## C10H10S8 (space group P-1)
r2SCAN+rVV10 results
average volume of carbon atoms by Bader partitioning: 10.0 Å³
average volume of hydrogen atoms by Bader partitioning: 6.5 Å³
average volume of sulfur atoms by Bader partitioning: 25.3 Å³

## GaN with an a-Sc0.9Al0.1O1.5 overlayer
dielectric-dependent PBE0 results
remark: a learned potential made the glass
calculated electronic band gap of the insulating layer: 5.959 eV